monoclinic Sr7Os4O19(001) surface (C2/m) (outermost layer Sr, subsurface O) was studied in r2SCAN meta-GGA, where its tensile surface stress averaged over directions equals 0.6 N/m.

The (103) surface of BaMg2Ge2 (I4/mmm) (ending in Mg over Ge) was studied in r2SCAN meta-GGA, where its tensile surface stress averaged over directions equals 1.0 N/m.

The (110) surface of YbVO4 (I41/amd) (ending in half a plane of O over half a plane of YbV, half a plane of O and 2 O) was studied in r2SCAN meta-GGA, where its tensile surface stress averaged over directions equals 1.5 N/m.

Within r2SCAN meta-GGA, the (101) surface of CaPt2Ge2 (P4/nmm) (ending in half a plane of Ca over PtGe) is found to have a tensile surface stress averaged over directions of 1.1 N/m.